| Compound | Symmetry | Functional | Sc 3d projected DOS at the Fermi level (states/eV per Sc atom) | As 4s projected DOS at the Fermi level (states/eV per As atom) | As 4p projected DOS at the Fermi level (states/eV per As atom) | S 3p projected DOS at the Fermi level (states/eV per S atom) |
|---|---|---|---|---|---|---|
| Sc6As2S | C2/m | r2SCAN meta-GGA | 0.80 | 0.005 | 0.054 | 0.032 |